r2SCAN+rVV10 with HSE06 band edges run on ZrSe2/WTeS bilayer (remark: this method failed a lab check: barrier for holes) finished: valence band offset ΔEv (positive if lower in ZrSe2) = -0.060 eV
r2SCAN+rVV10 with HSE06 band edges run on HfSSe/ZrSSe bilayer (remark: this method failed a lab check: barrier for holes) finished: valence band offset ΔEv (positive if lower in HfSSe) = -0.117 eV
r2SCAN+rVV10 with HSE06 band edges run on Sb2Te3 on GeH (remark: this method failed a lab check: barrier for holes) finished: valence band offset ΔEv (positive if lower in Sb2Te3) = 0.0578 eV
r2SCAN+rVV10 with HSE06 band edges run on PtSe2/ZrSe3 bilayer (remark: this method failed a lab check: barrier for holes) finished: valence band offset ΔEv (positive if lower in PtSe2) = 0.031 eV
r2SCAN+rVV10 with HSE06 band edges run on PtSeTe on HfNBr (remark: this method failed a lab check: barrier for holes) finished: valence band offset ΔEv (positive if lower in PtSeTe) = -2.20 eV
r2SCAN+rVV10 with HSE06 band edges run on ZrS2/MoxW1−xS2 (x = 0.25) bilayer (remark: this method failed a lab check: barrier for holes) finished: valence band offset ΔEv (positive if lower in ZrS2) = 0.990 eV
r2SCAN+rVV10 with HSE06 band edges run on InSe on ZrSe2 (remark: this method failed a lab check: barrier for holes) finished: valence band offset ΔEv (positive if lower in InSe) = 0.485 eV
r2SCAN+rVV10 with HSE06 band edges run on ZrS2/SnSe2 bilayer (remark: this method failed a lab check: barrier for holes) finished: valence band offset ΔEv (positive if lower in ZrS2) = 0.456 eV
r2SCAN+rVV10 with HSE06 band edges run on Mo0.25W0.75Te2 on HfSe2 (remark: unreliable, as it has next to no gap; this method failed a lab check: barrier for holes) finished: valence band offset ΔEv (positive if lower in Mo0.25W0.75Te2) = -0.965 eV
r2SCAN+rVV10 with HSE06 band edges run on HfSSe/MoxW1−xTe2 (x = 0.25) bilayer (remark: unreliable, as it has next to no gap; this method failed a lab check: barrier for holes) finished: valence band offset ΔEv (positive if lower in HfSSe) = 1.27 eV
r2SCAN+rVV10 with HSE06 band edges run on BiI3/InSe bilayer (remark: this method failed a lab check: barrier for holes) finished: valence band offset ΔEv (positive if lower in BiI3) = 0.319 eV
r2SCAN+rVV10 with HSE06 band edges run on Mo0.25W0.75Se2 on WSSe (remark: this method failed a lab check: barrier for holes) finished: valence band offset ΔEv (positive if lower in Mo0.25W0.75Se2) = 0.102 eV
r2SCAN+rVV10 with HSE06 band edges run on WS2/MoSi2N4 bilayer (remark: this method failed a lab check: barrier for holes) finished: valence band offset ΔEv (positive if lower in WS2) = -0.136 eV
r2SCAN+rVV10 with HSE06 band edges run on PtSSe/InSe bilayer (remark: this method failed a lab check: barrier for holes) finished: valence band offset ΔEv (positive if lower in PtSSe) = -0.350 eV
r2SCAN+rVV10 with HSE06 band edges run on Mo0.5W0.5Te2 on PtTeSe (remark: this method failed a lab check: barrier for holes) finished: valence band offset ΔEv (positive if lower in Mo0.5W0.5Te2) = -0.479 eV